First-principles data

With DFT (r2SCAN), we obtain for Li5V12O30 (space group C2/m, #12) a volume of the unit cell (94 atoms) of 1077 Å³. Calculations on NaLi2AlH6 (space group R3) with DFT (r2SCAN) yield a volume of the unit cell (hexagonal axes, Z = 6) of 548.4 Å³. With DFT (PBE), we obtain for C14 HfAl2 (space group P63/mmc) a volume of the unit cell of 208.2 Å³ and a number of formula units Z of 4. With MACE-MPA-0 (machine-learned potential), we obtain for SnSi2 (space group C2/m, #12) a volume of the unit cell (Z = 4) of 298.5 Å³ and a volume per atom of 24.88 Å³.